Compound	Space group	Theory	Sommerfeld constant from r2SCAN with any spin-orbit coupling correction included [mJ/(mol K²)]
BaLa4Ag5	P4/mmm	r2SCAN with the coupling to phonons	30.06